First-principles data

We ran EAM (force field) on Ni3Pd (Imm2) and found that its volume of the conventional unit cell (Z = 2) is 97.04 Å³. We ran r2SCAN+D3(BJ) on antifluorite K2S and found that its cell volume is 396.4 Å³ and its number of atoms in the cell is 12.